Crystal; Symmetry; Case; Theory; Remark; Result
beta-strontium carbodiimide; R-3m; absolute temperature 300 K; r²SCAN; -; 3rd-order/2nd-order force ratio in percent for thermal displacements with classical statistics 17
CuSe6F2; P-1; -; r2SCAN+rVV10; -; "hole effective mass at 19° from the b axis 0.93 m_0; hole effective mass at 14° from the normal to the bc plane 3.6 m_0; effective hole mass along a direction tilted 15° from the normal to the a–b plane 4.5 m_0"
BaSr2Mg; P4mm; -; r²SCAN; -; "cohesive energy of the solid 1.85 eV atom⁻¹; ρ 2.83 g/cm3"
Mo3Te2Se4; P-6m2; -; r2SCAN+rVV10 and r2SCAN; -; ⟨ħω_LO⟩ 32 meV
Ca0.625Y0.375VO3; Pnma; random alloy; r2SCAN+U; -; "mixing energy per atom (ΔE_mix) -6.0 meV/atom; interaction parameter Ω -0.129 eV per shared site; net spin magnetization 0.28 μB/atom; ρ 4.77 g/cm3; volume in excess of the Vegard's law prediction -0.1 %"
NbCoIrSi2; I-4m2; -; PET-OMat-S (machine-learned potential); -; "C44 55.98 GPa; Poisson's ratio from the Hill-averaged bulk and shear moduli 0.333; longitudinal acoustic velocity (polycrystalline average) 5.685 km s⁻¹; v_t (polycrystal) 2.842 km s⁻¹; Debye temperature from elastic wave velocities 392.6 K"
ZrNiAuIn; F-43m; -; r²SCAN; -; "Re(ε) at 633 nm 4.6; optical dielectric constant (imaginary part, 633 nm) 13"
Tm8Ru3Pt21; Fm-3m; -; r²SCAN; -; "ρ 17.97 g/cm3; energy above the lowest-energy combination of other phases 66 meV/atom; DOS at E_F 0.55 per eV per atom"
Zr2VNiGe2; P-4m2; -; r²SCAN; doubtful; "isotropic shear modulus μ (Hill approximation) 78.56 GPa; Young's modulus (Voigt–Reuss–Hill average) 200.0 GPa; C11 214.0 GPa; C12 118.5 GPa; C13 99.12 GPa; C33 260.1 GPa"
AlSiCN; P3m1; -; DD-r2SCANH; -; calculated E_gap 4.95 eV
GeSi7; P-4m2; -; PBEsol; -; K_0 91 GPa
Ag2TeSe2S; Cc; positive charge carriers (holes); r2SCAN+SOC; The undoped crystal's own electrons and holes change the coefficient by 10 μV/K or more up to 10¹⁸ per cm³ at 600 K and up to 10¹⁹ at 900 K, and the second set's often at heavier doping and lower temperature too. Those values hang on the gap, and on giving electrons and holes the same relaxation time. r2SCAN usually makes a gap too narrow. HSE06 gives these bands a gap of 1.24 eV; "Seebeck coefficient S at T = 900 K and doping concentration 1e+18 cm⁻³ 123 μV K⁻¹; Seebeck coefficient S at T = 900 K and doping concentration 1e+19 cm⁻³ 450 μV K⁻¹; Seebeck coefficient S at T = 900 K and doping concentration 1e+20 cm⁻³ 311 μV K⁻¹; Seebeck coefficient S at T = 900 K and doping concentration 1e+21 cm⁻³ 134 μV K⁻¹"